According to r²SCAN, Ti3TeO8 (space group P1) (remark: signs depend on the cell's orientation) has a linear EO (Pockels) coefficient r13 of 0.58 pm/V, a linear EO (Pockels) coefficient r52 of 0.41 pm/V, a linear EO (Pockels) coefficient r63 of -0.31 pm/V, a linear EO (Pockels) coefficient r62 of -0.28 pm/V, a linear EO (Pockels) coefficient r33 of -0.08 pm/V and a linear EO (Pockels) coefficient r61 of -0.03 pm/V.
According to r²SCAN, Na3VO3S (space group R3c) (remark: signs depend on the cell's orientation) has a linear EO (Pockels) coefficient r13 of 2.04 pm/V, a linear EO (Pockels) coefficient r51 of 1.58 pm/V, a linear EO (Pockels) coefficient r33 of -1.20 pm/V and a linear EO (Pockels) coefficient r22 of 0.47 pm/V.
According to r2SCAN and r2SCAN+rVV10, Ga2Te3 (space group Cc) (remark: signs depend on the cell's orientation) has a linear EO (Pockels) coefficient r13 of 2.94 pm/V, a linear EO (Pockels) coefficient r51 of 2.83 pm/V, a linear EO (Pockels) coefficient r31 of 0.47 pm/V and a linear EO (Pockels) coefficient r53 of -0.07 pm/V.
According to r2SCAN and r2SCAN+rVV10, AgCuAl2Te4 (space group I-42m) (remark: signs depend on the cell's orientation) has a linear EO (Pockels) coefficient r63 of 2.35 pm/V and a linear EO (Pockels) coefficient r41 of 2.33 pm/V.
According to r2SCAN and r2SCAN+rVV10, Sr2B2S5 (space group P1) (remark: signs depend on the cell's orientation) has a linear EO (Pockels) coefficient r63 of 1.01 pm/V, a linear EO (Pockels) coefficient r22 of 0.98 pm/V, a linear EO (Pockels) coefficient r23 of -0.94 pm/V, a linear EO (Pockels) coefficient r62 of 0.91 pm/V, a linear EO (Pockels) coefficient r33 of 0.88 pm/V and a linear EO (Pockels) coefficient r41 of 0.86 pm/V.
According to r²SCAN, SrGeS2 (space group Pm) (remark: signs depend on the cell's orientation) has a linear EO (Pockels) coefficient r62 of 43.7 pm/V, a linear EO (Pockels) coefficient r11 of 8.21 pm/V, a linear EO (Pockels) coefficient r42 of 8.09 pm/V, a linear EO (Pockels) coefficient r21 of 7.72 pm/V, a linear EO (Pockels) coefficient r31 of -2.46 pm/V and a linear EO (Pockels) coefficient r51 of 1.81 pm/V.
At the r2SCAN and r2SCAN+rVV10 level, rhombohedral WS2 (remark: signs depend on the cell's orientation) shows a linear EO (Pockels) coefficient r33 of 1.12 pm/V, a linear EO (Pockels) coefficient r22 of 0.57 pm/V, a linear EO (Pockels) coefficient r51 of 0.14 pm/V and a linear EO (Pockels) coefficient r13 of 0.06 pm/V.